Calculated properties

Ti₂MoP₂ (space group P4/mbm, #127) was studied in r²SCAN-L, where its volume equals 14 Å³ per atom.
Ba₁₂Au₅In (space group Immm, #71) was studied in r2SCAN, where its electrons per atom (filled shells, In 5p) equals 3.5 and its band centre from the Fermi level (filled shells, In 5p) equals -0.69 eV.
Nb on Ti's site in ZnTiF6 (space group R-3) was studied in r²SCAN with HSE06 band edges (remark: further charges may be stable), where its zero phonon line (hole capture at charge 0) equals 5.16 eV, its relaxation energy (hole capture at charge 0) equals 1.17 eV, its mean phonon energy (hole capture at charge 0) equals 71 meV, its lower bound on the Huang Rhys factor (hole capture at charge 0) equals 16.5 and its emission peak if radiative (hole capture at charge 0) equals 3.99 eV.
Within r²SCAN+rVV10, SnPO₃F(010) surface (space group P2₁/c, #14) (OF termination above Sn) is found to have an outer atoms move out from slab middle (O) of -0.03 Å and an outer atoms move out from slab middle (F) of 0.09 Å.
InSb2S4I (space group C2/m) was studied in r²SCAN+rVV10, where its mean electron effective mass equals 0.35 electron masses.
Within r2SCAN, Bi2Nb3S6 (space group P63/mcm) is found to have a nearest neighbours (Nb–S) of 2.47 Å and a nearest neighbours (Bi–S) of 2.82 Å.
Holes in ScVO₄ (space group P2/c, #13) was studied in r²SCAN + spin-orbit coupling, where its Seebeck coefficient at 900 K (doping 1e+18 per cm³) equals 787 μV/K, its Seebeck coefficient at 900 K (doping 1e+19 per cm³) equals 588 μV/K, its Seebeck coefficient at 900 K (doping 1e+20 per cm³) equals 392 μV/K and its Seebeck coefficient at 900 K (doping 1e+21 per cm³) equals 207 μV/K.
Sr₂Pd₆CuGe (space group C2/m, #12) was studied in r2SCAN, where its width of hyperbolic range equals 0.00 eV and its mean interband ε2 from 800 to 2500 nm equals 20.
Within r2SCAN, Mg₆Sn₂Ge (space group Immm, #71) (at 300 K) is found to have a frequency below which heat is carried in 100 nm grains (50%) of 72 cm-1 and a frequency below which heat is carried in 100 nm grains (90%) of 205 cm-1.
Within r2SCAN, Y₁₃Co₂ (space group P1̄, #2) is found to have a field gradient Vzz (Co) of -1.29 ×10²¹ V/m², a field gradient's asymmetry (Co) of 0.85, a quadrupole coupling size (Co) of 13.1 MHz and a highest NQR line (Co) of 2.59 MHz.
Within r²SCAN+rVV10, NaUZrSe₄ (space group Imma, #74) is found to have a field gradient Vzz (Na) of -0.41 ×10²¹ V/m², a field gradient's asymmetry (Na) of 0.68, a quadrupole coupling size (Na) of 1.02 MHz, a highest NQR line (Na) of 0.547 MHz, a field gradient Vzz (Zr) of -2.54 ×10²¹ V/m² and a field gradient's asymmetry (Zr) of 0.89.
Within HSE06, N vacancy in YAl3N4 (space group Cm) (site 2a at 0.57 0 0.27) (remark: further charges may be stable) is found to have an emission width at 300 K (electron capture at charge +2) of 0.54 eV.